DFT results

Q: What does r²SCAN+rVV10 give for a-B₀.₅₇C₀.₂₅N₀.₁₈ (mass density 1.877 g cm⁻³) (remark: a learned potential made the glass)?
A: The specific heat capacity in the harmonic approximation at 100 K is 0.207 kJ/(kg K), the specific heat capacity in the harmonic approximation at 150 K is 0.400 kJ/(kg K), the specific heat capacity in the harmonic approximation at 200 K is 0.604 kJ/(kg K), the specific heat capacity in the harmonic approximation at 250 K is 0.799 kJ/(kg K), the specific heat capacity in the harmonic approximation at room temperature is 0.977 kJ/(kg K) and the specific heat capacity in the harmonic approximation at 400 K is 1.27 kJ/(kg K).

Q: What does r²SCAN+rVV10 give for a-Zn₀.₄₆Si₀.₃Ga₀.₂₄O₁.₄₂ (remark: a learned potential made the glass)?
A: The specific heat capacity in the harmonic approximation at 100 K is 0.240 kJ/(kg K), the specific heat capacity in the harmonic approximation at 150 K is 0.347 kJ/(kg K), the specific heat capacity in the harmonic approximation at 200 K is 0.431 kJ/(kg K), the specific heat capacity in the harmonic approximation at 250 K is 0.497 kJ/(kg K), the specific heat capacity in the harmonic approximation at room temperature is 0.548 kJ/(kg K) and the specific heat capacity in the harmonic approximation at 400 K is 0.619 kJ/(kg K).

Q: What does r²SCAN+rVV10 give for a-Al2O3–Nb2O5 (56 mol% Al2O3, 44 mol% Nb2O5) (remark: a learned potential made the glass)?
A: The specific heat capacity in the harmonic approximation at 100 K is 0.203 kJ/(kg K), the specific heat capacity in the harmonic approximation at 150 K is 0.329 kJ/(kg K), the specific heat capacity in the harmonic approximation at 200 K is 0.434 kJ/(kg K), the specific heat capacity in the harmonic approximation at 250 K is 0.517 kJ/(kg K), the specific heat capacity in the harmonic approximation at room temperature is 0.581 kJ/(kg K) and the specific heat capacity in the harmonic approximation at 400 K is 0.668 kJ/(kg K).

Task: estimate the r²SCAN+rVV10 result for a-Ta₀.₇₇La₀.₂₃Ox (remark: a learned potential made the glass).
Answer: specific heat capacity in the harmonic approximation at 100 K 0.135 kJ/(kg K), specific heat capacity in the harmonic approximation at 150 K 0.193 kJ/(kg K), specific heat capacity in the harmonic approximation at 200 K 0.238 kJ/(kg K), specific heat capacity in the harmonic approximation at 250 K 0.271 kJ/(kg K), specific heat capacity in the harmonic approximation at room temperature 0.296 kJ/(kg K) and specific heat capacity in the harmonic approximation at 400 K 0.329 kJ/(kg K)

Task: estimate the r²SCAN+rVV10 result for a-Hf₀.₄₆Si₀.₃₉La₀.₁₅O₁.₉₃ (remark: a learned potential made the glass).
Answer: specific heat capacity in the harmonic approximation at 100 K 0.148 kJ/(kg K), specific heat capacity in the harmonic approximation at 150 K 0.219 kJ/(kg K), specific heat capacity in the harmonic approximation at 200 K 0.275 kJ/(kg K), specific heat capacity in the harmonic approximation at 250 K 0.319 kJ/(kg K), specific heat capacity in the harmonic approximation at room temperature 0.353 kJ/(kg K) and specific heat capacity in the harmonic approximation at 400 K 0.401 kJ/(kg K)

Task: estimate the r²SCAN result for Fe₀.₆₉Zr₀.₁₉Sc₀.₁₂ metallic glass (remark: a learned potential made the glass).
Answer: specific heat capacity in the harmonic approximation at 500 K 0.398 kJ/(kg K) and specific heat capacity in the harmonic approximation at 600 K 0.401 kJ/(kg K)

Task: estimate the r²SCAN+rVV10 result for a-Si₀.₉Ca₀.₁Ox (remark: a learned potential made the glass; the cells have voids).
Answer: specific heat capacity in the harmonic approximation at 100 K 0.268 kJ/(kg K), specific heat capacity in the harmonic approximation at 150 K 0.417 kJ/(kg K), specific heat capacity in the harmonic approximation at 200 K 0.542 kJ/(kg K), specific heat capacity in the harmonic approximation at 250 K 0.645 kJ/(kg K), specific heat capacity in the harmonic approximation at room temperature 0.732 kJ/(kg K) and specific heat capacity in the harmonic approximation at 400 K 0.865 kJ/(kg K)

Q: What does r²SCAN+rVV10 give for a-BNH (atomic ratio B:N:H = 69:10:21, mass density 1.824 g cm⁻³) (remark: a learned potential made the glass; the alloy has partly unmixed)?
A: The specific heat capacity in the harmonic approximation at 100 K is 0.196 kJ/(kg K), the specific heat capacity in the harmonic approximation at 150 K is 0.419 kJ/(kg K), the specific heat capacity in the harmonic approximation at 200 K is 0.678 kJ/(kg K), the specific heat capacity in the harmonic approximation at 250 K is 0.937 kJ/(kg K), the specific heat capacity in the harmonic approximation at room temperature is 1.17 kJ/(kg K) and the specific heat capacity in the harmonic approximation at 400 K is 1.55 kJ/(kg K).

Task: estimate the r²SCAN+rVV10 result for amorphous Si37Sr37Al26 oxide (remark: a learned potential made the glass).
Answer: specific heat capacity in the harmonic approximation at 100 K 0.247 kJ/(kg K), specific heat capacity in the harmonic approximation at 150 K 0.359 kJ/(kg K), specific heat capacity in the harmonic approximation at 200 K 0.447 kJ/(kg K), specific heat capacity in the harmonic approximation at 250 K 0.518 kJ/(kg K), specific heat capacity in the harmonic approximation at room temperature 0.575 kJ/(kg K) and specific heat capacity in the harmonic approximation at 400 K 0.657 kJ/(kg K)

Task: estimate the r²SCAN result for amorphous W60Si40 (remark: a learned potential made the glass).
Answer: specific heat capacity in the harmonic approximation at 500 K 0.197 kJ/(kg K) and specific heat capacity in the harmonic approximation at 600 K 0.199 kJ/(kg K)

Q: What does r²SCAN+rVV10 give for amorphous calcium silicon aluminum oxynitride (Ca₀.₄Si₀.₃₈Al₀.₂₂O₀.₈₅₇N₀.₄₂₂) (remark: a learned potential made the glass)?
A: The specific heat capacity in the harmonic approximation at 500 K is 0.911 kJ/(kg K) and the specific heat capacity in the harmonic approximation at 600 K is 0.957 kJ/(kg K).

Q: What does r²SCAN+rVV10 give for amorphous Ge42Se58 (remark: a learned potential made the glass)?
A: The specific heat capacity in the harmonic approximation at 500 K is 0.320 kJ/(kg K) and the specific heat capacity in the harmonic approximation at 600 K is 0.322 kJ/(kg K).

Q: What does r²SCAN+rVV10 give for amorphous Ta54Pb25Zr21 oxide (remark: a learned potential made the glass)?
A: The specific heat capacity in the harmonic approximation at 100 K is 0.136 kJ/(kg K), the specific heat capacity in the harmonic approximation at 150 K is 0.191 kJ/(kg K), the specific heat capacity in the harmonic approximation at 200 K is 0.233 kJ/(kg K), the specific heat capacity in the harmonic approximation at 250 K is 0.265 kJ/(kg K), the specific heat capacity in the harmonic approximation at room temperature is 0.288 kJ/(kg K) and the specific heat capacity in the harmonic approximation at 400 K is 0.318 kJ/(kg K).

Q: What does r²SCAN give for W₀.₇B₀.₁₈Nb₀.₁₂ metallic glass (remark: a learned potential made the glass)?
A: The specific heat capacity in the harmonic approximation at 500 K is 0.168 kJ/(kg K) and the specific heat capacity in the harmonic approximation at 600 K is 0.170 kJ/(kg K).

Task: estimate the r²SCAN+rVV10 result for a-Zn₀.₆In₀.₂₄W₀.₁₆O₁.₄₄ (remark: a learned potential made the glass).
Answer: specific heat capacity in the harmonic approximation at 500 K 0.461 kJ/(kg K) and specific heat capacity in the harmonic approximation at 600 K 0.475 kJ/(kg K)

Task: estimate the r²SCAN+rVV10 result for a-Zn₀.₃₆Sn₀.₃Ga₀.₂₉In₀.₀₅O₁.₄₇ (remark: a learned potential made the glass).
Answer: specific heat capacity in the harmonic approximation at 100 K 0.190 kJ/(kg K), specific heat capacity in the harmonic approximation at 150 K 0.279 kJ/(kg K), specific heat capacity in the harmonic approximation at 200 K 0.347 kJ/(kg K), specific heat capacity in the harmonic approximation at 250 K 0.398 kJ/(kg K), specific heat capacity in the harmonic approximation at room temperature 0.436 kJ/(kg K) and specific heat capacity in the harmonic approximation at 400 K 0.483 kJ/(kg K)